When rhombohedral Hg<sub>4</sub>CaS<sub>3</sub>Te<sub>2</sub> in R3m, rhombohedral is calculated with PET-MAD-S 1.6 (machine-learned potential), the bulk elastic modulus is 41 GPa.
We ran r²SCAN on trigonal SnLa<sub>2</sub>SrTe<sub>2</sub> in P-3m1, trigonal and found that its bulk elastic modulus is 44 GPa.
When orthorhombic AlSbO<sub>3</sub> in P2<sub>1</sub>2<sub>1</sub>2<sub>1</sub>, orthorhombic is calculated with r2SCAN+rVV10, the bulk elastic modulus is 36 GPa.
When triclinic GaNa<sub>6</sub>P<sub>3</sub> in P-1, triclinic is calculated with r²SCAN, the bulk elastic modulus is 28 GPa.
We ran PBEsol on ScBi2InO6 in R3 and found that its bulk elastic modulus is 106 GPa.
We ran r²SCAN on monoclinic SrPO<sub>3</sub>F in P2<sub>1</sub>/c, monoclinic and found that its bulk elastic modulus is 59 GPa.
We ran r²SCAN on monoclinic SrSeO<sub>3</sub> in P2<sub>1</sub>/m, monoclinic and found that its bulk elastic modulus is 58 GPa.
When orthorhombic Pt<sub>3</sub>Ni<sub>4</sub> in Immm, orthorhombic is calculated with r²SCAN, the bulk elastic modulus is 231 GPa.
When CrPt2Al4 in R-3m is calculated with MACE-MPA-0 (machine-learned potential), the bulk elastic modulus is 152 GPa.
When orthorhombic In<sub>5</sub>La<sub>6</sub>Sb in Immm, orthorhombic is calculated with r²SCAN, the bulk elastic modulus is 50 GPa.
When orthorhombic NbPS in Immm, orthorhombic is calculated with r²SCAN, the bulk elastic modulus is 150 GPa.
When triclinic Be<sub>11</sub>Zn<sub>3</sub>S<sub>13</sub> in P1, triclinic is calculated with r²SCAN, the bulk elastic modulus is 77 GPa.